Task: estimate the PBE result for VAlO3 (space group R-3) (remark: other calculations of this phase find no net moment).
Answer: magnetic moment 2.0 μB/formula unit

Q: What does r2SCAN give for orthorhombic Cs2TeS2 (space group Imm2)?
A: The total spin moment is 0.00 μB/formula unit.

Task: estimate the PBEsol result for orthorhombic MoMn (space group Cmmm) (remark: another spin order may be lower).
Answer: magnetic moment 1.30 μB/formula unit

Task: estimate the PBE result for Cr3Si (space group Pm-3n).
Answer: total magnetic moment 0.00 μB/formula unit

Q: What does rev-vdW-DF2 give for rhombohedral KRa3F6 (space group R-3m)?
A: The magnetic moment is 0.00 μB per formula unit.

Task: estimate the r2SCAN+rVV10 result for stannite Ag2CoSnS4.
Answer: total magnetic moment 0.00 μB/formula unit

Task: estimate the PBE+U result for CaMgFe4O8 (space group R3m) (remark: another spin order may be lower).
Answer: magnetic moment 10.00 μB per formula unit

Task: estimate the r2SCAN result for Ca2CrMn2P2O2 (space group I4/mmm).
Answer: magnetic moment per formula unit 0.00 μB

Q: What does r2SCAN give for Co2GaGe (space group P-6m2)?
A: The magnetic moment is 0.00 μB per formula unit.

Task: estimate the r2SCAN result for monoclinic Nd3CuO6 (space group P2/m) (remark: 4f moments left out).
Answer: total magnetic moment per formula unit 0.00 μB

Q: What does r2SCAN give for triclinic SrBi6O4(PO4)4 (space group P-1)?
A: The net magnetic moment is 0.00 μB/formula unit.

Q: What does HSEsol give for orthorhombic RbCuMnTe2 (space group F222) (remark: another spin order may be lower)?
A: The net moment per formula unit is 5.0 μB.